DFT results

We ran a dielectric-dependent hybrid + spin-orbit coupling on the interface of CaZrO₃ with LaScₓLu₁₋ₓO₃ (x = 0.5) on a (001) CaZrO₃ substrate and found that its hole barrier from the first layer into the second is -0.923 eV, its calculated first layer's gap is 6.155 eV and its calculated second layer's gap is 6.335 eV.

We ran a dielectric-dependent hybrid + spin-orbit coupling on the interface of β-(InₓGa₁₋ₓ)₂O₃ (x = 0.125) with β-Al₀.₂₅In₀.₂₅Ga₁.₅O₃ on a (2̄01) β-Al₀.₂₅In₀.₂₅Ga₁.₅O₃ substrate (remark: this method failed a lab check: barrier for holes) and found that its hole barrier from the first layer into the second is 0.000496 eV.

When the interface of Ba₀.₅Sr₀.₅Ti₀.₅Ge₀.₅O₃ with AgTaO₃ on a (001) AgTaO₃ substrate is calculated with a dielectric-dependent hybrid + spin-orbit coupling, the hole barrier from the first layer into the second is -0.456 eV, the calculated first layer's gap is 4.475 eV and the calculated second layer's gap is 3.324 eV.

We ran a dielectric-dependent hybrid + spin-orbit coupling on the interface of KₓAg₁₋ₓNbO₃ (x = 0.5) with SrₓPb₁₋ₓTiO₃ (x = 0.5) on a (001) SrTiO₃ substrate and found that its hole barrier from the first layer into the second is -0.578 eV, its calculated first layer's gap is 2.588 eV and its calculated second layer's gap is 2.535 eV.

When AlAs0.8125P0.1875/Ge on GaAs(110) is calculated with HSE06 + spin-orbit coupling, the hole barrier from the first layer into the second is -1.338 eV, the calculated first layer's gap is 1.986 eV and the calculated second layer's gap is 0.711 eV.

When the interface of AlₓGa₁₋ₓN (x = 0.1875) with In₀.₂₅Al₀.₁₂₅Ga₀.₆₂₅N on a (101̄0) Al₀.₁₈₇₅Ga₀.₈₁₂₅N substrate is calculated with HSE06 + spin-orbit coupling (remark: this method failed a lab check: barrier for holes), the hole barrier from the first layer into the second is -0.350 eV.

We ran a dielectric-dependent hybrid + spin-orbit coupling on the junction between LaGaxSc1−xO3 (x = 0.5) and BiAlxSc1−xO3 (x = 0.25), pseudomorphic on SrTiO3(001) and found that its hole barrier from the first layer into the second is -1.103 eV, its calculated first layer's gap is 6.711 eV and its calculated second layer's gap is 3.411 eV.

When the interface of β-Ga₂O₃ with β-AlInₓGa₁₋ₓO₃ (x = 0.5) on a (001) β-AlIn₀.₅Ga₀.₅O₃ substrate is calculated with a dielectric-dependent hybrid + spin-orbit coupling (remark: this method failed a lab check: barrier for holes), the hole barrier from the first layer into the second is 0.022 eV.

We ran a dielectric-dependent hybrid + spin-orbit coupling on the interface of SrSnₓTi₁₋ₓO₃ (x = 0.25) with CaTiO₃ on a (001) SrTiO₃ substrate and found that its hole barrier from the first layer into the second is -0.087 eV, its calculated first layer's gap is 3.813 eV and its calculated second layer's gap is 3.834 eV.

We ran HSE06 + spin-orbit coupling on Cd0.9375Mg0.0625S/In0.75Ga0.25P on Cd0.9375Mg0.0625S(110) and found that its hole barrier from the first layer into the second is -1.047 eV, its calculated first layer's gap is 2.231 eV and its calculated second layer's gap is 1.367 eV.

We ran HSE06 + spin-orbit coupling on the interface of ZnO with MgₓZn₁₋ₓO (x = 0.3125) on a (0001) In₀.₂₅Al₀.₇₅N substrate (remark: this method failed a lab check: barrier for holes) and found that its hole barrier from the first layer into the second is 0.236 eV.

We ran a dielectric-dependent hybrid + spin-orbit coupling on the interface of Ba₀.₅Pb₀.₅Zr₀.₅Sn₀.₅O₃ with La₀.₅Y₀.₅Sc₀.₇₅In₀.₂₅O₃ on a (001) Ba₀.₅Pb₀.₅Zr₀.₅Sn₀.₅O₃ substrate and found that its hole barrier from the first layer into the second is 0.100 eV, its calculated first layer's gap is 4.588 eV and its calculated second layer's gap is 6.155 eV.

We ran a dielectric-dependent hybrid + spin-orbit coupling on the interface of LaScO₃ with YₓBi₁₋ₓScO₃ (x = 0.5) on a (001) GdScO₃ substrate and found that its hole barrier from the first layer into the second is -0.858 eV, its calculated first layer's gap is 6.21 eV and its calculated second layer's gap is 4.19 eV.

When the interface of NaTaO₃ with K₀.₅Na₀.₅Ta₀.₅Sb₀.₅O₃ on a (001) SrTiO₃ substrate is calculated with a dielectric-dependent hybrid + spin-orbit coupling, the hole barrier from the first layer into the second is 0.292 eV, the calculated first layer's gap is 4.452 eV and the calculated second layer's gap is 5.487 eV.

We ran a dielectric-dependent hybrid + spin-orbit coupling on the interface of β-Al₀.₂₅In₀.₅Ga₁.₂₅O₃ with β-Al₀.₅In₀.₂₅Ga₁.₂₅O₃ on a (010) β-Al₀.₅In₀.₂₅Ga₁.₂₅O₃ substrate (remark: this method failed a lab check: barrier for holes) and found that its hole barrier from the first layer into the second is 0.0449 eV.

When SrSnO3/SrTiO3 on KTaO3(001) is calculated with a dielectric-dependent hybrid + spin-orbit coupling, the hole barrier from the first layer into the second is -1.055 eV, the calculated first layer's gap is 4.530 eV and the calculated second layer's gap is 3.371 eV.

When SrTiO3/Ba0.5Pb0.5TiO3 on SrTiO3(001) is calculated with a dielectric-dependent hybrid + spin-orbit coupling, the hole barrier from the first layer into the second is -0.791 eV, the calculated first layer's gap is 3.447 eV and the calculated second layer's gap is 2.465 eV.

We ran HSE06 + spin-orbit coupling on the interface of In₀.₃₇₅Al₀.₅Ga₀.₁₂₅As₀.₁₈₇₅P₀.₈₁₂₅ with In₀.₂₅Al₀.₅₆₂₅Ga₀.₁₈₇₅As₀.₇₅P₀.₂₅ on a (001) GaAs substrate and found that its hole barrier from the first layer into the second is -0.302 eV, its calculated first layer's gap is 2.095 eV and its calculated second layer's gap is 1.891 eV.

When β-Al0.25Ga1.75O3/β-Al0.75In0.25GaO3 on β-Al0.25Ga1.75O3(001) is calculated with a dielectric-dependent hybrid + spin-orbit coupling (remark: this method failed a lab check: barrier for holes), the hole barrier from the first layer into the second is 0.049 eV.

We ran HSE06 + spin-orbit coupling on the interface of In₀.₂₅Al₀.₇₅As₀.₃₇₅P₀.₆₂₅ with AlₓGa₁₋ₓAs (x = 0.6875) on a (001) GaAs substrate and found that its hole barrier from the first layer into the second is -0.273 eV, its calculated first layer's gap is 1.984 eV and its calculated second layer's gap is 1.954 eV.

We ran a dielectric-dependent hybrid + spin-orbit coupling on the interface of β-(AlₓGa₁₋ₓ)₂O₃ (x = 0.625) with β-Al₁.₂₅In₀.₂₅Ga₀.₅O₃ on a (010) β-Al₀.₅Ga₁.₅O₃ substrate (remark: this method failed a lab check: barrier for holes) and found that its hole barrier from the first layer into the second is 0.0716 eV.

We ran a dielectric-dependent hybrid + spin-orbit coupling on the interface of β-AlₓIn₁₋ₓGaO₃ (x = 0.75) with β-(AlₓGa₁₋ₓ)₂O₃ (x = 0.375) on a (2̄01) β-Ga₂O₃ substrate (remark: this method failed a lab check: barrier for holes) and found that its hole barrier from the first layer into the second is 0.159 eV.

When the interface of SrTiO₃ with La₀.₅Bi₀.₅Sc₀.₅Lu₀.₅O₃ on a (001) BaTiO₃ substrate is calculated with a dielectric-dependent hybrid + spin-orbit coupling, the hole barrier from the first layer into the second is -0.592 eV, the calculated first layer's gap is 3.366 eV and the calculated second layer's gap is 3.858 eV.

We ran HSE06 + spin-orbit coupling on In0.1875Ga0.8125As/Ge on GaAs(110) and found that its hole barrier from the first layer into the second is -0.463 eV, its calculated first layer's gap is 1.057 eV and its calculated second layer's gap is 0.711 eV.